Computed values

| Formula | Symmetry | experimental value | Functional | Calculated bandgap energy [eV] |
|---|---|---|---|---|
| TiNb2MoN4 | No. 160 | - | r2SCAN | 0.00 |
| Ti2S | No. 164 | Ti2S (Pnnm): band gap 0 eV (metallic, no gap) | LDA | 0.00 |